Computed values

* K2InVF6 [P-1]: HSE06 theoretical minimum vertical gap between the valence and conduction bands 3.54 eV
* AgBeAuSiTe4 [I-4]: HSE06 theoretical minimum vertical gap between the valence and conduction bands 1.32 eV, mass per unit volume 6.40 g cm⁻³, energy relative to competing phases 26 meV/atom
* RbLi2PuI6 [R3]: HSE06 theoretical minimum vertical gap between the valence and conduction bands 2.80 eV
* CsGaBiH [P3m1]: HSE06 theoretical minimum vertical gap between the valence and conduction bands 0.34 eV, theoretical band gap with SOC 0.00 eV
* NaBi(CO3)2 [C2/c]: HSE06 theoretical minimum vertical gap between the valence and conduction bands 5.45 eV, theoretical band gap with SOC 4.62 eV, theoretical minimum vertical band gap in the presence of SOC 4.65 eV
* Li2CrTiS4 [P2/m]: HSE06 theoretical minimum vertical gap between the valence and conduction bands 1.71 eV
* Cs2Mo3O9(TeO3) [P63]: HSE06 theoretical minimum vertical gap between the valence and conduction bands 3.88 eV, theoretical band gap with SOC 3.81 eV, theoretical minimum vertical band gap in the presence of SOC 3.81 eV
* BaSrYSbO6 [F-43m]: HSE06 theoretical minimum vertical gap between the valence and conduction bands 5.61 eV, theoretical band gap with SOC 5.61 eV, theoretical minimum vertical band gap in the presence of SOC 5.61 eV